Calculated properties

| Crystal | Space group | Functional | CIELAB lightness | Colour parameter a* | CIELAB b* | C* value in CIELAB color space |
|---|---|---|---|---|---|---|
| BaYZn2Ge2 | P63/mmc | DFT-r2SCAN | 73 | 3 | 9 | 9 |
| NiPtP | Pmn21 | DFT-r2SCAN | 76 | 2 | 0.00 | 2 |
| Zr5Ge2As2 | Cmce | DFT-r2SCAN | 72 | 0.00 | 3 | 3 |
| NbWCo intermetallic | Fddd | DFT-r2SCAN | 81 | 0.00 | 2 | 2 |
| LaYAs | I4/mmm | r2SCAN+rVV10 | 74 | 2 | 9 | 9 |
| palladium indium sulfide Pd₂InS₃ | P3̄m1 | DFT-r2SCAN | 72 | 1 | -6 | 6 |
| Sr₂Ni₂Rh intermetallic | Immm | DFT-r2SCAN | 77 | 0.00 | 2 | 2 |
| lanthanum bismuth arsenide La₂BiAs | P6₃/mmc | r2SCAN+rVV10 | 68 | -5 | 1 | 5 |